Simulation summary

| Formula | Symmetry | Case | Method | Remark | Result |
|---|---|---|---|---|---|
| BiSnF5 | Pc, no. 7 | - | r²SCAN+rVV10 | - | formation energy -2.51 eV/atom |
| SiI3At | Pmn21, no. 31 | - | mTASK | - | calculated smallest direct gap 3.887 eV |
| VMo3N4 | P-6m2 | - | rev-vdW-DF2 | - | volume 9.7 Å³/atom |
| barium hexafluorostannate (01-12) on top of cubic zirconia (110) | - | - | r²SCAN+rVV10 with HSE06 band edges | - | valence offset (film less substrate) -3.65 eV; conduction offset (film less substrate) -0.898 eV |
| TiMnRhGe | F-43m, no. 216 | +0.8% (001) biaxial strain | DFT-LDA | - | energy relative to the unstrained cell 2.119 meV/atom; mean in-plane stress, positive in tension 3.356 GPa |
| RbKFeO3 | P-1, no. 2 | - | HSE06 hybrid DFT | - | calculated band gap 2.48 eV |
| Hf3Zr3MnBi2 | P-62m, no. 189 | - | r2SCAN meta-GGA | - | nearest neighbours (Hf–Mn) 2.64 Å; nearest neighbours (Hf–Bi) 3.05 Å; nearest neighbours (Zr–Mn) 3.05 Å |
| Ag2SbF8 | C2/m, no. 12 | - | r²SCAN+rVV10 | - | density 5.22 g/cm³ |
| CaYGa2 | Fm-3m, no. 225 | - | r2SCAN meta-GGA | - | interband ε2 (3 eV) 12; interband ε2 (5 eV) 4.2 |
| La5Au | P4/mmm, no. 123 | (110) surface plane, 5.3 Å thin film | SevenNet-0 (machine-learned potential) | - | surface energy 0.38 J/m2 |
| KLiTiO3 | Cmcm, no. 63 | (110) surface plane | r2SCAN meta-GGA | - | surface energy 0.45 J/m2 |
| Al7P2As3Sb2 | R3m, no. 160 | -3% (10-10) biaxial strain | HSE06 hybrid DFT | - | calculated smallest direct gap 1.015 eV; energy relative to the unstrained cell 20.72 meV/atom; mean in-plane stress, positive in tension -4.739 GPa |
| melt-quenched amorphous Zr-Mg-O (cation ratio Zr:Mg = 69:31) | - | - | r²SCAN+rVV10 | a learned potential made the glass; this method failed its lab check; its conductivities tend to be low | Allen-Feldman thermal conductivity (600 K) 1.26 W/(m K) |
| K4Zn2SnGe | Amm2 | - | r2SCAN meta-GGA | - | field gradient Vzz (Ge) -2.12 ×10²¹ V/m²; field gradient's asymmetry (Ge) 0.21; quadrupole coupling size (Ge) 10.0 MHz; highest NQR line (Ge) 1.67 MHz |
| BaCrF5 | C2/c, no. 15 | - | r²SCAN+U | - | distance to the next valence band of its spin 0.12 eV |
| Sc3Rh2 | P-3m1, no. 164 | - | mBEEF | - | density of states within about 0.2 eV of the Fermi level 0.736 states/eV per atom |